film of TiAl3 on Ga2AsSb(001) | r2SCAN with HSE06 band edges (remark: this method failed its lab check) | electron injection barrier 0.12 eV | hole injection barrier 0.29 eV
ErSF (P4/nmm), at 300 K | DFT-r2SCAN | phonon frequency below which 50% of the heat is carried 67 1/cm | phonon frequency below which 90% of the heat is carried 230 1/cm
Sr3MgGeN4 (Pnna) | r2SCAN shifted to the HSE06 gap | RI at 589 nm (along a) 2.37 | index of refraction along b at a wavelength of 589 nm 2.38 | c-axis refractive index at 589 nm 2.35
glaserite-type K3LuO8V2 | HSE06+BSE (remark: doubtful) | electron–hole binding energy of the lowest direct excitonic state 2.147 eV | lowest bright exciton energy 3.604 eV | refractive index at λ = 589 nm from the Bethe–Salpeter equation 1.900
Hf7ZrO16 (P-1), O vacancy, site 2i at 0.24 0.95 0.36 | r2SCAN with HSE06 band edges (remark: further charges may be stable) | spectral width of the emission at room temperature (h⁺ capture, initial q = +1) 0.64 eV
luzonite-type Ga3InP4, point defect Mg_Ga, in the growth regime where the defect forms most readily | r2SCAN with HSE06 band edges | ΔH_f (E_F = E_VBM + E_g/2) 0.27 eV
MgCd2ZnTe4 (Pmm2) | TASK | computed smallest direct gap 2.530 eV
Al0.875Ga0.125N/Al0.0625Ga0.9375N on GaN(0001) | HSE06 with spin–orbit coupling | CBM of the second layer relative to the first layer -1.039 eV | computed bandgap of the first layer 4.799 eV | computed bandgap of the second layer 3.346 eV
BaAg2Te2 (Pnma) | r2SCAN+rVV10 | electron effective mass for density of states calculations 0.68 m₀ | N_C (300 K) 1.4e+19 cm^-3 | energy distance from the lowest conduction band to the next 0.00 eV | hole effective mass m_h* 0.50 m₀ | effective hole mass for density of states calculations 0.73 m₀ | valence band effective density of states N_v at room temperature 1.6e+19 cm^-3
antiperovskite HLi3Te | DFT-r2SCAN | energy offset between the first and second valence bands 2.59 eV
Ir3Ti (P63/mmc), vanadium substituting for titanium, sublattice concentration 1/6 | PET-OMat-S (machine-learned potential) | ΔE_sub 0.67 eV
amorphous Ta94Ga6 oxide | r2SCAN+rVV10 (remark: a learned potential made the glass) | average Ga Born effective charge Z* 3.30 e | average O Born effective charge Z* -2.43 e | average Ta Born effective charge Z* 6.11 e